Simulation summary

[r2SCAN] Al5P3Sb2 (R3m), -4.5% biaxial strain in the (10-10) plane: lattice strain perpendicular to the (10-10) planes = 3.214 %